First-principles data

Compound  Symmetry  Functional  Result
CsLaTe2  R-3m  DFT-PBEsol  volume of the conventional unit cell (hexagonal axes, Z = 3) 500.2 Å³
Ca7Zn2N10  I4/mmm  DFT (r2SCAN)  volume of the unit cell (38 atoms) 555.9 Å³; volume per atom 14.63 Å³
Mo<sub>2</sub>SCl<sub>2</sub>  Cmcm  r²SCAN+rVV10  cell volume V 1277 Å³; number of formula units Z 12
La<sub>3</sub>Mg<sub>7</sub>Ge<sub>4</sub> (lanthanum magnesium germanide)  C2/m  DFT (r2SCAN)  unit cell volume (28 atoms) 651.8 Å³
Cu-Al compound CuAl<sub>2</sub>  I4/mmm  DFT-PBEsol  cell volume (Z = 2) 85.66 Å³; volume per atom 14.28 Å³
Zn-Y-Sc-Al compound ZnYScAl  F-43m  DFT (r2SCAN)  volume of the unit cell 336.5 Å³; number of formula units Z 4
Pd-Cu-Sn compound Pd<sub>2</sub>CuSn<sub>4</sub>  R-3m  DFT (r2SCAN)  unit cell volume (hexagonal axes, Z = 3) 436.5 Å³
RaBaHf<sub>2</sub>O<sub>6</sub> (radium barium hafnium oxide)  Fm-3m  hybrid DFT (HSE06)  unit-cell volume (Z = 4) 590.4 Å³
KLiZnS2  I-4m2  PET-OMat-S (machine-learned potential)  unit cell volume (10 atoms) 211.2 Å³; volume per atom 21.12 Å³
Co<sub>4</sub>Cu<sub>3</sub>NiP<sub>4</sub> (cobalt copper nickel phosphide)  I-42m  DFT (r2SCAN)  volume of the conventional unit cell (24 atoms) 267.5 Å³; volume per atom 11.15 Å³
Cd4SnSiO8  F-43m  optB86b-vdW  unit-cell volume 730.9 Å³; number of formula units Z 4
Hf<sub>4</sub>Ti<sub>3</sub>IrSi<sub>8</sub> (hafnium titanium iridium silicide)  Pm  PET-OMat-S (machine-learned potential)  cell volume 254.3 Å³; number of formula units Z 1
Na<sub>3</sub>Mg<sub>2</sub>TaO<sub>6</sub> (sodium magnesium tantalum oxide)  C2/m  DFT (r2SCAN)  unit-cell volume (24 atoms) 262.1 Å³
C<sub>14</sub>H<sub>20</sub>CaO<sub>2</sub>  Fdd2  r²SCAN+rVV10  unit cell volume 2614 Å³; number of formula units Z 8
AlGa<sub>2</sub>AsS<sub>3</sub>  Cm  SevenNet-0 (machine-learned potential)  unit cell volume (14 atoms) 323.8 Å³
Sc<sub>2</sub>TeO<sub>6</sub>  P-31m  DFT (r2SCAN)  cell volume V (Z = 1) 101.6 Å³
Sc<sub>4</sub>SbS<sub>2</sub>  Cmcm  DFT-PBEsol  volume of the conventional unit cell (28 atoms) 552.3 Å³; volume per atom 19.72 Å³
GaN (gallium nitride)  P4<sub>2</sub>/mnm  DFT-PBEsol  unit-cell volume (8 atoms) 95.15 Å³; volume per atom 11.89 Å³
CeRhAl<sub>4</sub>Si<sub>2</sub> (cerium rhodium aluminum silicide)  P4/mmm  DFT (r2SCAN)  volume of the unit cell (8 atoms) 142.6 Å³
SnMgAsP  I2<sub>1</sub>2<sub>1</sub>2<sub>1</sub>  r²SCAN+rVV10  cell volume V (Z = 4) 416.3 Å³
SrNiAgSi (strontium nickel silver silicide)  R3m  DFT-PBEsol  unit cell volume (hexagonal axes) 242.2 Å³; number of atoms in the cell 12
Y-Pt-Al compound YPt<sub>2</sub>Al<sub>5</sub>  Immm  DFT (r2SCAN)  unit cell volume 285.3 Å³; number of formula units Z 2
In<sub>5</sub>BN<sub>6</sub>  P3m1  SevenNet-0 (machine-learned potential)  conventional cell volume 174.8 Å³; number of atoms in the cell 12
WPd2Ag  P4/mmm  r²SCAN+D3(BJ)-ATM  conventional cell volume 61.60 Å³; number of atoms in the cell 4; volume per atom 15.40 Å³
Cu-Co-Ni compound CuCoNi  I4mm  SevenNet-l3i5 (machine-learned potential)  volume of the unit cell (6 atoms) 66.82 Å³; volume per atom 11.14 Å³
In2PSb  P3m1  DFT-PBE  unit cell volume 126.2 Å³; number of atoms in the cell 4; volume per atom 31.55 Å³
rock-salt SrS  Fm-3m  DFT (r2SCAN)  unit-cell volume 220.7 Å³; number of atoms in the cell 8; volume per atom 27.59 Å³
HgCs<sub>2</sub>GeSe<sub>4</sub>  I-4  PET-OMAD-S (machine-learned potential)  unit cell volume 534.9 Å³; number of formula units Z 2
Ga<sub>4</sub>N<sub>3</sub>P  Amm2  DFT-PBEsol  conventional cell volume (16 atoms) 214.2 Å³
Pt<sub>16</sub>BiAs (platinum bismuth arsenide)  C2/m  PET-OMat-S (machine-learned potential)  volume of the unit cell (Z = 2) 582.5 Å³; volume per atom 16.18 Å³
InRhVO6  P-1  DFT (r2SCAN)  unit cell volume 869.8 Å³; number of atoms in the cell 72
ordered Cd<sub>0.5</sub>Zn<sub>0.5</sub>O  I4<sub>1</sub>/amd  DFT (r2SCAN)  unit-cell volume 185.2 Å³; number of atoms in the cell 16